## c-indium oxide, F in an interstitial position (Fᵢ)
DD-RSH-CAM results
remark: further charges may be stable
transition level ε(0/-1) measured from the VBM: 1.97 eV
transition level ε(0/-1) measured down from the CBM: 1.73 eV

## Na₂LiAgCl₄ (space group Imma)
r2SCAN with spin–orbit coupling results
spin splitting ΔEVB: 0.00 meV
valence-band spin-splitting strength αv: 0.00 eV Å
spin-splitting energy ΔE (CB): 0.00 meV
spin-splitting coefficient αCB: 0.00 eV Å